{"compound": "CuAg9", "space_group": "P2/m, monoclinic", "method": "EAM (force field)", "cell volume (10 atoms) [Å³]": 166.8, "volume per atom [Å³]": 16.68}
{"compound": "Ta2HfO7", "space_group": "Pna2_1, orthorhombic", "method": "r²SCAN+rVV10", "cell volume (40 atoms) [Å³]": 447.6}